Computed values

r2SCAN meta-GGA predicts that VRhAu (Cmcm) has a net magnetic moment of 0.00 μB/atom.

r2SCAN meta-GGA gives RbLiNpO₃ (rubidium lithium neptunium oxide) (Cmcm, no. 63) a net magnetic moment of 0.50 μB/atom.

r2SCAN meta-GGA predicts that La₂Co₃RuP₄ (lanthanum cobalt ruthenium phosphide) (P4̄m2, no. 115) has a net magnetic moment of 0.00 μB/atom.

DFT-LDA predicts that MnPdTe₂ (manganese palladium telluride) (R3m, no. 160) has a net magnetic moment of 0.88 μB/atom.

DFT (PBEsol) gives Zr₄BN (Imma, no. 74) a net magnetic moment of 0.00 μB/atom.

RPBE predicts that Sr2CuO2Cl2 (I4/mmm) (remark: it relaxed far from the starting structure) has a net magnetic moment of 0.00 μB/atom.

r²SCAN+U gives YBiFe₆(BO₃)₈ (P2, no. 3) a net magnetic moment of 0.00 μB/atom.

r²SCAN+rVV10 predicts that La4CoN (C2/m) has a net magnetic moment of 0.07 μB/atom.

r2SCAN meta-GGA gives Ti6CrRh5 (Cmmm) a net magnetic moment of 0.00 μB/atom.

r²SCAN+U+rVV10 predicts that TlZnCrCl₆ (thallium zinc chromium chloride) (P312, no. 149) has a net magnetic moment of 0.00 μB/atom.

r2SCAN meta-GGA gives Y₅Ru₂O₁₂ (yttrium ruthenium oxide) (C2/m, no. 12) a net magnetic moment of 0.00 μB/atom.

r²SCAN+U+rVV10 predicts that Mo₄SeF₁₆ (P1̄, no. 2) has a net magnetic moment of 0.00 μB/atom.

PBE0 gives MgHg2S3 (Imm2) a net magnetic moment of 0.00 μB/atom.

r2SCAN meta-GGA gives Cu3GeO2(PO4)2 (P21/m) a net magnetic moment of 0.00 μB/atom.

r²SCAN+rVV10 gives α-SnO (P4/nmm) a net magnetic moment of 0.00 μB/atom.

r2SCAN meta-GGA predicts that K₂IrH₂F₈ (P2₁/c, no. 14) has a net magnetic moment of 0.08 μB/atom.